DFT results

Q: What does r²SCAN give for VCr3S6 (R-3) (remark: not the ground state)?
A: The conventional cell volume (hexagonal axes) is 529.3 Å³ and the number of atoms in the cell is 30.

Task: estimate the PBEsol result for intermetallic AgSn₃ (R-3m).
Answer: unit-cell volume (hexagonal axes, 12 atoms) 301.6 Å³ and volume per atom 25.13 Å³

Q: What does SevenNet-l3i5 (machine-learned potential) give for GaB₂P₂Sb (P3m1)?
A: The volume of the conventional unit cell is 98.45 Å³ and the number of atoms in the cell is 6.

Task: estimate the OFR2 result for intermetallic MgYPdAg (F-43m).
Answer: cell volume (Z = 4) 312.2 Å³

Task: estimate the PBEsol result for Y₂InGaO₆ (yttrium indium gallium oxide) (R3).
Answer: conventional cell volume (hexagonal axes) 381.6 Å³, number of formula units Z 3 and volume per atom 12.72 Å³

Task: estimate the PET-MAD (a learned potential that was trained on r²SCAN), at its own relaxed structure and not DFT's result for MnP-type palladium monogermanide.
Answer: unit cell volume 129.7 Å³, number of formula units Z 4 and volume per atom 16.21 Å³

Task: estimate the PBEsol result for AgSbF₆ (silver hexafluoroantimonate(V)) (R-3) (remark: doubtful).
Answer: volume of the conventional unit cell (hexagonal axes) 424.1 Å³ and number of atoms in the cell 24

Task: estimate the SevenNet-l3i5 (machine-learned potential) result for ordered ZrTe₀.₇₅Se₀.₂₅ (I4mm).
Answer: cell volume V 421.9 Å³ and number of atoms in the cell 16